We ran r2SCAN with spin–orbit coupling on p-type carriers in ordered CdGeAs1.5P0.5 (C2) (remark: The undoped crystal's own electrons and holes change the coefficient by 10 μV/K or more up to 10¹⁸ per cm³ at 600 K and up to 10¹⁹ at 900 K, and the second set's often at heavier doping and lower temperature too. Those values hang on the gap, and on giving electrons and holes the same relaxation time. r2SCAN usually makes a gap too narrow. HSE06 gives these bands a gap of 0.83 eV) and found that its peak thermoelectric power factor per relaxation time at 300 K is 7.9 ×10¹⁰ W/(m K² s), its peak thermoelectric power factor per relaxation time at 600 K is 28 ×10¹⁰ W/(m K² s) and its peak thermoelectric power factor per relaxation time at 900 K is 50 ×10¹⁰ W/(m K² s).
When p-type carriers in CuInSnS4 thiospinel (Imma) is calculated with r2SCAN with spin–orbit coupling (remark: The undoped crystal's own electrons and holes change the coefficient by 10 μV/K or more up to 10¹⁸ per cm³ at 600 K and up to 10¹⁹ at 900 K, and the second set's often at heavier doping and lower temperature too. Those values, of which some even have their sign reversed, hang on the gap, and on giving electrons and holes the same relaxation time. r2SCAN usually makes a gap too narrow. HSE06 gives these bands a gap of 1.32 eV), the peak thermoelectric power factor per relaxation time at 300 K is 38 ×10¹⁰ W/(m K² s), the peak thermoelectric power factor per relaxation time at 600 K is 49 ×10¹⁰ W/(m K² s) and the peak thermoelectric power factor per relaxation time at 900 K is 52 ×10¹⁰ W/(m K² s).
When electrons as charge carriers in AuIrSe2 (R-3m) is calculated with HSE06 with spin–orbit coupling, the peak thermoelectric power factor per relaxation time at 300 K is 16 ×10¹⁰ W/(m K² s), the peak thermoelectric power factor per relaxation time at 600 K is 45 ×10¹⁰ W/(m K² s) and the peak thermoelectric power factor per relaxation time at 900 K is 91 ×10¹⁰ W/(m K² s).
We ran r2SCAN with spin–orbit coupling on p-type carriers in As2Se2S (C2/m) (remark: The undoped crystal's own electrons and holes change the coefficient by 10 μV/K or more up to 10¹⁹ per cm³ at 900 K, and the second set's often at heavier doping and lower temperature too. Those values hang on the gap, and on giving electrons and holes the same relaxation time. r2SCAN usually makes a gap too narrow. HSE06 gives these bands a gap of 1.18 eV) and found that its peak thermoelectric power factor per relaxation time at 300 K is 14 ×10¹⁰ W/(m K² s), its peak thermoelectric power factor per relaxation time at 600 K is 28 ×10¹⁰ W/(m K² s) and its peak thermoelectric power factor per relaxation time at 900 K is 41 ×10¹⁰ W/(m K² s).
When holes in BN (Fmm2) is calculated with r2SCAN with spin–orbit coupling, the peak thermoelectric power factor per relaxation time at 300 K is 10 ×10¹⁰ W/(m K² s), the peak thermoelectric power factor per relaxation time at 600 K is 35 ×10¹⁰ W/(m K² s) and the peak thermoelectric power factor per relaxation time at 900 K is 70 ×10¹⁰ W/(m K² s).
We ran HSE06 with spin–orbit coupling on electrons as charge carriers in Na2HgPb (F-43m) and found that its peak thermoelectric power factor per relaxation time at 300 K is 14 ×10¹⁰ W/(m K² s), its peak thermoelectric power factor per relaxation time at 600 K is 49 ×10¹⁰ W/(m K² s) and its peak thermoelectric power factor per relaxation time at 900 K is 94 ×10¹⁰ W/(m K² s).
When electrons in beta-SnSe (Cmcm) is calculated with HSE06 with spin–orbit coupling, the peak thermoelectric power factor per relaxation time at 300 K is 13 ×10¹⁰ W/(m K² s), the peak thermoelectric power factor per relaxation time at 600 K is 47 ×10¹⁰ W/(m K² s) and the peak thermoelectric power factor per relaxation time at 900 K is 92 ×10¹⁰ W/(m K² s).
We ran HSE06 with spin–orbit coupling on p-type carriers in HgC4N2H4Cl2 (C2/m) and found that its peak thermoelectric power factor per relaxation time at 300 K is 18 ×10¹⁰ W/(m K² s), its peak thermoelectric power factor per relaxation time at 600 K is 42 ×10¹⁰ W/(m K² s) and its peak thermoelectric power factor per relaxation time at 900 K is 56 ×10¹⁰ W/(m K² s).
We ran r2SCAN with spin–orbit coupling on p-type carriers in LaF3 (lanthanum trifluoride) (P63cm) and found that its peak thermoelectric power factor per relaxation time at 300 K is 8.4 ×10¹⁰ W/(m K² s), its peak thermoelectric power factor per relaxation time at 600 K is 18 ×10¹⁰ W/(m K² s) and its peak thermoelectric power factor per relaxation time at 900 K is 19 ×10¹⁰ W/(m K² s).
We ran HSE06 with spin–orbit coupling on p-type carriers in BaSnSi2O6 (Cmcm) (remark: The holes are so heavy that they may hop rather than move in bands, which the calculation assumes) and found that its peak thermoelectric power factor per relaxation time at 300 K is 11 ×10¹⁰ W/(m K² s), its peak thermoelectric power factor per relaxation time at 600 K is 20 ×10¹⁰ W/(m K² s) and its peak thermoelectric power factor per relaxation time at 900 K is 25 ×10¹⁰ W/(m K² s).
When p-type carriers in HgIn4P4S (R3m) is calculated with r2SCAN with spin–orbit coupling (remark: The undoped crystal's own electrons and holes change the coefficient by 10 μV/K or more up to 10¹⁸ per cm³ at 900 K, and the second set's often at heavier doping and lower temperature too. Those values hang on the gap, and on giving electrons and holes the same relaxation time. r2SCAN usually makes a gap too narrow. HSE06 gives these bands a gap of 1.16 eV), the peak thermoelectric power factor per relaxation time at 300 K for a thermopower magnitude of 100 μV/K or more is 5.4 ×10¹⁰ W/(m K² s).
When p-type carriers in Ga2SiS (I-42d) is calculated with HSE06 with spin–orbit coupling, the peak thermoelectric power factor per relaxation time at 300 K is 34 ×10¹⁰ W/(m K² s), the peak thermoelectric power factor per relaxation time at 600 K is 71 ×10¹⁰ W/(m K² s) and the peak thermoelectric power factor per relaxation time at 900 K is 100 ×10¹⁰ W/(m K² s).
When electrons in Mg5ZnO6 (C2/m) is calculated with HSE06 with spin–orbit coupling, the peak thermoelectric power factor per relaxation time at 300 K is 2.4 ×10¹⁰ W/(m K² s), the peak thermoelectric power factor per relaxation time at 600 K is 6.8 ×10¹⁰ W/(m K² s) and the peak thermoelectric power factor per relaxation time at 900 K is 12 ×10¹⁰ W/(m K² s).
When electrons as charge carriers in Cs2PbO3 (Cmcm) is calculated with HSE06 with spin–orbit coupling, the peak thermoelectric power factor per relaxation time at 300 K is 2.8 ×10¹⁰ W/(m K² s), the peak thermoelectric power factor per relaxation time at 600 K is 7.5 ×10¹⁰ W/(m K² s) and the peak thermoelectric power factor per relaxation time at 900 K is 13 ×10¹⁰ W/(m K² s).
We ran r2SCAN with spin–orbit coupling on holes in α-BeI2 (Ibam) and found that its peak thermoelectric power factor per relaxation time at 300 K for a thermopower magnitude of 100 μV/K or more is 5.2 ×10¹⁰ W/(m K² s).
When electrons as charge carriers in Ba2Ca3Bi4 (P21/c) is calculated with HSE06 with spin–orbit coupling, the peak thermoelectric power factor per relaxation time at 300 K is 5.5 ×10¹⁰ W/(m K² s), the peak thermoelectric power factor per relaxation time at 600 K is 13 ×10¹⁰ W/(m K² s) and the peak thermoelectric power factor per relaxation time at 900 K is 16 ×10¹⁰ W/(m K² s).
When electrons as charge carriers in PbSbO2Cl (Cmcm) is calculated with r2SCAN with spin–orbit coupling, the peak thermoelectric power factor per relaxation time at 300 K is 2.5 ×10¹⁰ W/(m K² s), the peak thermoelectric power factor per relaxation time at 600 K is 6.9 ×10¹⁰ W/(m K² s) and the peak thermoelectric power factor per relaxation time at 900 K is 16 ×10¹⁰ W/(m K² s).
We ran HSE06 with spin–orbit coupling on electrons as charge carriers in ZnBe2Te3 (Cc) and found that its peak thermoelectric power factor per relaxation time at 300 K is 13 ×10¹⁰ W/(m K² s), its peak thermoelectric power factor per relaxation time at 600 K is 34 ×10¹⁰ W/(m K² s) and its peak thermoelectric power factor per relaxation time at 900 K is 67 ×10¹⁰ W/(m K² s).
When electrons as charge carriers in YCu2ScO2Se2 (P4mm) is calculated with HSE06 with spin–orbit coupling, the peak thermoelectric power factor per relaxation time at 300 K is 6.9 ×10¹⁰ W/(m K² s), the peak thermoelectric power factor per relaxation time at 600 K is 19 ×10¹⁰ W/(m K² s) and the peak thermoelectric power factor per relaxation time at 900 K is 32 ×10¹⁰ W/(m K² s).
When electrons in CsCu2ICl2 (P21/m) is calculated with r2SCAN with spin–orbit coupling, the peak thermoelectric power factor per relaxation time at 300 K is 2.6 ×10¹⁰ W/(m K² s), the peak thermoelectric power factor per relaxation time at 600 K is 6.8 ×10¹⁰ W/(m K² s) and the peak thermoelectric power factor per relaxation time at 900 K is 11 ×10¹⁰ W/(m K² s).
We ran HSE06 with spin–orbit coupling on p-type carriers in ordered Sr0.5Ca0.5S (R-3m) and found that its peak thermoelectric power factor per relaxation time at 300 K for a thermopower magnitude of 100 μV/K or more is 8.4 ×10¹⁰ W/(m K² s).
We ran HSE06 with spin–orbit coupling on electrons in BaMgSi (Pnma) and found that its peak thermoelectric power factor per relaxation time at 300 K for a thermopower magnitude of 100 μV/K or more is 5.4 ×10¹⁰ W/(m K² s) and its peak thermoelectric power factor per relaxation time at 600 K for a thermopower magnitude of 100 μV/K or more is 24 ×10¹⁰ W/(m K² s).
When electrons as charge carriers in RuAsP (Pmn21) is calculated with r2SCAN with spin–orbit coupling (remark: The undoped crystal's own electrons and holes change the coefficient by 10 μV/K or more up to 10¹⁹ per cm³ at 600 K and up to 10²⁰ at 900 K, and the second set's often at heavier doping and lower temperature too. Those values hang on the gap, and on giving electrons and holes the same relaxation time. r2SCAN usually makes a gap too narrow. HSE06 gives these bands a gap of 0.95 eV), the peak thermoelectric power factor per relaxation time at 300 K is 8.7 ×10¹⁰ W/(m K² s), the peak thermoelectric power factor per relaxation time at 600 K is 25 ×10¹⁰ W/(m K² s) and the peak thermoelectric power factor per relaxation time at 900 K is 56 ×10¹⁰ W/(m K² s).
When p-type carriers in ordered Ge0.3125Si0.6875 (P1) is calculated with HSE06 with spin–orbit coupling, the peak thermoelectric power factor per relaxation time at 300 K for a thermopower magnitude of 100 μV/K or more is 12 ×10¹⁰ W/(m K² s).